Calculated properties

| crystal | symmetry | theory | net magnetisation per formula unit [μ_B] |
|---|---|---|---|
| PdNi5 | Cmmm | PBEsol | 3.55 |